Formula, Symmetry, Method, Remark, Result
EuGe2-type SrGe2, -, optB88-vdW, -, unit cell volume 76.98 Å³; number of formula units Z 1; volume per atom 25.66 Å³
layered LiCoO2, -, PBE+U, -, "unit cell volume (hexagonal axes, 12 atoms) 99.59 Å³; volume per atom 8.299 Å³"
Sr2MnVO6, "Fm-3m, No. 225", CHGNet 0.3.0 (machine-learned potential), -, conventional cell volume 475.2 Å³; number of formula units Z 4; volume per atom 11.88 Å³
MgCu2Ga, "P4/mmm, No. 123", HSE06 hybrid DFT, -, unit cell volume 57.54 Å³; number of formula units Z 1
Li2MnZr2I12, P-31m, r2SCAN+rVV10, -, volume of the unit cell (Z = 1) 606.4 Å³; volume per atom 35.67 Å³
HfTiGe4, Amm2, r2SCAN meta-GGA, -, volume of the unit cell 203.5 Å³; number of atoms in the cell 12
CaAuCuGe2, I-4m2, DFT (PBEsol), -, unit cell volume (10 atoms) 185.3 Å³; volume per atom 18.53 Å³
NiGaSe2, P-4m2, r2SCAN meta-GGA, -, volume of the unit cell 83.33 Å³; number of atoms in the cell 4
Ag3CuIn2Sn2, "Pm, No. 6", DFT (PBE), -, unit-cell volume (8 atoms) 171.4 Å³
KCoO2, "R-3m, No. 166", r2SCAN+U, -, "volume of the conventional unit cell (hexagonal axes, Z = 3) 132.1 Å³"
Hf2TiPt2NiAl3, Amm2, HSE06 hybrid DFT, -, cell volume (18 atoms) 292.5 Å³
MgAuScO3, R3m, HSEsol, -, unit cell volume (hexagonal axes) 230.6 Å³; number of atoms in the cell 18
InSn2Te2Br, "P21/m, No. 11", r2SCAN+rVV10, -, conventional cell volume 377.9 Å³; number of formula units Z 2
NbCo2Ag, Fm-3m, DFT (PBEsol), -, volume of the unit cell 210.9 Å³; number of atoms in the cell 16
Nb2Ru3, "I4/mmm, No. 139", DFT (PBEsol), -, cell volume 152.9 Å³; number of formula units Z 2; volume per atom 15.29 Å³
In5AlSb2As4, "Pmm2, No. 25", DFT (PBEsol), -, unit cell volume 352.0 Å³; number of formula units Z 1; volume per atom 29.33 Å³
ZnTe, "F-43m, No. 216", DFT (PBE), -, unit cell volume 238.2 Å³; number of formula units Z 4; volume per atom 29.78 Å³
Li4GeS3O, "Cmc21, No. 36", SevenNet-0+D3(BJ) (machine-learned potential), -, unit cell volume 567.0 Å³; number of formula units Z 4; volume per atom 15.75 Å³
Ba2PtCuSb2, "Amm2, No. 38", vdW-DF2, -, unit cell volume (Z = 2) 392.2 Å³
Sn3Si5, "Pm, No. 6", MACE-MPA-0 (machine-learned potential), -, cell volume 204.1 Å³; number of atoms in the cell 8; volume per atom 25.51 Å³
Te4O4SeS3, "Cm, No. 8", rev-vdW-DF2, doubtful: it relaxed to a cell whose proportions differ from the given one's by over 8%, unit-cell volume 448.7 Å³; number of atoms in the cell 24
MgTi2C, R3m, PET-OMAD-S (machine-learned potential), -, cell volume V (hexagonal axes) 180.1 Å³; number of atoms in the cell 12; volume per atom 15.01 Å³
BaRh2Al9, "P6/mmm, No. 191", r2SCAN meta-GGA, -, cell volume V 229.6 Å³; number of atoms in the cell 12; volume per atom 19.13 Å³
ScCsTe2O8, "P-3m1, No. 164", GAM, -, volume of the unit cell (Z = 1) 256.1 Å³; volume per atom 21.34 Å³